{"compound": "rhombohedral vanadium gallium carbide V5Ga2C3", "space_group": "R-3m, rhombohedral", "method": "DFT (LDA)", "magnetic moment per formula unit [μB]": 0.00}